Computed values

With optB88-vdW+SOC, we obtain for Ca₂MgCoRh [C2/c, monoclinic] (remark: another spin order may be lower) a magnetic moment of 1.04 μB/formula unit.